{"compound": "MnNi0.25Co0.75Si", "space_group": "Pnma", "system": "random alloy", "method": "r2SCAN meta-GGA", "formation enthalpy [eV atom⁻¹]": -0.5}
{"compound": "tetragonal titanium tantalum germanide Ti4TaGe3", "space_group": "I4/mcm", "method": "r2SCAN meta-GGA", "formation enthalpy [eV atom⁻¹]": -0.7}
{"compound": "cubic MgMoFe4 intermetallic", "space_group": "F-43m", "method": "r2SCAN meta-GGA", "formation enthalpy [eV atom⁻¹]": 0.2}
{"compound": "cubic barium lead fluoride BaPb3F8", "space_group": "Pm-3m", "method": "DFT (PBEsol)", "formation enthalpy [eV atom⁻¹]": -2.7}
{"compound": "α-BiB3O6", "method": "rev-vdW-DF2", "formation enthalpy [eV atom⁻¹]": -2.3}
{"compound": "monoclinic KUSiO5(OH)", "space_group": "P2_1", "method": "r2SCAN meta-GGA", "formation enthalpy [eV atom⁻¹]": -2.8}
{"compound": "hexagonal osmium boride Os7B3", "space_group": "P6_3mc", "method": "r2SCAN meta-GGA", "formation enthalpy [eV atom⁻¹]": 0.1}
{"compound": "Rb2MnVF6", "space_group": "Fm-3m", "method": "r2SCAN+U", "formation enthalpy [eV atom⁻¹]": -3.1}
{"compound": "hexagonal strontium zirconium nitride SrZrN2", "space_group": "P-6m2", "method": "r2SCAN meta-GGA", "formation enthalpy [eV atom⁻¹]": -1.3}
{"compound": "orthorhombic Sb4Se3", "space_group": "Pnma", "method": "r2SCAN+D4", "formation enthalpy [eV atom⁻¹]": -0.1}
{"compound": "orthorhombic CaIrSn2 intermetallic", "space_group": "Cmcm", "method": "r2SCAN meta-GGA", "formation enthalpy [eV atom⁻¹]": -0.6}
{"compound": "hexagonal Pd2AsTe", "space_group": "P-6m2", "method": "r2SCAN meta-GGA", "formation enthalpy [eV atom⁻¹]": -0.3}